Simulation summary

Task: estimate the r²SCAN result for the (101) surface of SrPt2Al2 (I4/mmm) (ending in Al over Pt).
Answer: work function 4.42 eV

Task: estimate the r²SCAN result for the (01-11) surface plane of GaSrGeH (P3m1) (outermost layer H, subsurface Ge).
Answer: work function 3.87 eV

Q: What does r2SCAN+rVV10 give for the (001) surface plane of Sc8Rb3S12 (P2/m)?
A: The work function is 1.11 eV.

Q: What does HSE12 give for the (010) surface of PdAg5 (Cmmm) (12.0 Å film)?
A: The work function is 4.17 eV.

Q: What does r²SCAN give for the (101) surface plane of CoGdC (P4_2/mmc) (outermost layer Gd, subsurface CoC2)?
A: The work function is 2.66 eV.

Q: What does r²SCAN give for the (011) surface of NbFeGe (Amm2) (ending in NbFeGe over Fe)?
A: The work function is 4.43 eV.

Task: estimate the r²SCAN result for the (101) surface plane of Ni3FeCa2Ge4 (P-4m2) (outermost layer half a plane of Ca, subsurface NiGe).
Answer: work function 3.24 eV

Q: What does HSE03 give for a (100) film of Ca2Ni2Ge (about 9 Å thick (on the ordered crystal's own axes))?
A: The work function is 2.82 eV.

Q: What does r²SCAN give for the (100) surface plane of GaSi64 (P-43m) (outermost layer 8 Si, subsurface GaSi8)?
A: The work function is 4.80 eV.

Task: estimate the r²SCAN result for the (010) surface plane of SnRh2As (P2_1/c).
Answer: work function 4.62 eV

Q: What does r²SCAN give for the (101) surface plane of Co4Mn3Si (I4/mmm) (outermost layer half a plane of Co, subsurface Mn, Co, Mn, Co and Mn)?
A: The work function is 4.05 eV.

Q: What does r²SCAN give for the (11-20) surface plane of Co12Zr2P7 (P-6) (outermost layer CoP, subsurface P)?
A: The work function is 4.59 eV.

Task: estimate the r²SCAN result for the (111) surface of Mn2FeB2 (Cmmm).
Answer: work function 4.61 eV

Q: What does r²SCAN give for the (112) surface plane of WNb3 (Pmma)?
A: The work function is 4.59 eV.

Task: estimate the PBEsol result for a (110) thin film of Zn4Pd5Pt4 (roughly 14 angstroms thick, using the ordered phase's crystallographic axes).
Answer: work function 5.06 eV

Task: estimate the r²SCAN result for the (310) surface plane of ZrHf2Si2 (P4/mbm).
Answer: work function 3.90 eV

Task: estimate the PBEsol result for the (10-12) surface plane of Ti3GeN2 (P6_3/mmc).
Answer: work function 3.53 eV

Task: estimate the r²SCAN result for the (11-24) surface of YCuGe (P63/mmc).
Answer: work function 3.75 eV

Task: estimate the r²SCAN result for the (001) surface plane of PdIrHf2 (C2/m) (6.6 Å slab).
Answer: work function 4.40 eV

Task: estimate the PBEsol result for the (001) surface plane of BeIr4B2P (I4/mcm).
Answer: work function 4.99 eV

Task: estimate the r²SCAN result for the (001) surface plane of Pd7MnP2 (I4/mmm) (outermost layer P, subsurface 2 Pd).
Answer: work function 5.21 eV

Q: What does PBEsol give for a (100) thin film of Ru2YGeSi (about 8 Å thick, with cobalt in place of the outermost ruthenium)?
A: The work function is 4.22 eV.

Task: estimate the r²SCAN result for the (11-20) surface plane of AlFe4VSi2 (R-3m) (outermost layer AlFe4VSi2, subsurface AlFe4VSi2).
Answer: work function 4.86 eV

Task: estimate the r²SCAN result for the (001) surface plane of Co2HoGe2 (I4/mmm) (outermost layer Ho, subsurface Ge).
Answer: work function 2.75 eV

Task: estimate the r²SCAN result for the (10-110) surface plane of Ta4ScC5 (R-3m) (outermost layer Ta4ScC5, subsurface Ta4ScC5).
Answer: work function 3.57 eV

Task: estimate the r²SCAN result for the (110) surface of BaRuZn2Ga (P4/mmm) (ending in BaRuGa over 2 Zn).
Answer: work function 3.22 eV

Q: What does r²SCAN give for the (101) surface plane of Ir2FeTi3 (P4/mmm) (14.0 Å slab)?
A: The work function is 3.70 eV.

Task: estimate the r²SCAN result for the (001) surface plane of PtPdYSi2 (P4/nmm) (outermost layer Y, subsurface Si).
Answer: work function 2.65 eV

Q: What does r²SCAN give for the (10-11) surface of LaMg2Ni9 (R-3m)?
A: The work function is 3.24 eV.

Task: estimate the r²SCAN result for the (101) surface plane of Pd2Mg (I4/mmm).
Answer: work function 4.28 eV

Q: What does r²SCAN give for the (131) surface plane of Ti3AsN (Cmcm)?
A: The work function is 3.80 eV.

Task: estimate the r²SCAN result for the (001) surface plane of Mo6LaSe4S4 (P1) (outermost layer Se, subsurface MoSeS).
Answer: work function 5.32 eV